Calculated properties

CsAuS2 (space group P4/mbm) was studied in HSE06, where its cell volume (8 atoms) equals 240.3 Å³.

MoBe$_2$C$_2$ (space group P$\bar{3}$m1) was studied in PBE, where its unit cell volume equals 41.10 Å³ and its number of atoms in the cell equals 5.

Within r2SCAN+rVV10, TcBr$_3$ (technetium(III) bromide) (space group P6$_3$/mcm) is found to have a unit cell volume (8 atoms) of 221.4 Å³.

Al$_3$PAs$_2$ (space group I$\bar{4}$m2) was studied in GFN1-xTB (tight binding), where its cell volume V (Z = 2) equals 258.3 Å³.

Within HSEsol, Ag$_2$Al$_2$Te$_3$Se (space group C2) is found to have a unit cell volume of 452.5 Å³ and a number of formula units Z of 2.

CsLiS (space group R-3m) was studied in r2SCAN, where its unit-cell volume (hexagonal axes) equals 552.6 Å³ and its number of formula units Z equals 6.

Within PBEsol, PbBi$_2$Te$_4$ (space group I$\bar{4}$m2) is found to have a unit-cell volume (Z = 2) of 490.1 Å³.

Within PBEsol+D3(BJ), BeO (beryllium monoxide) (space group Pm$\bar{3}$n) is found to have a volume of the conventional unit cell (Z = 6) of 101.2 Å³.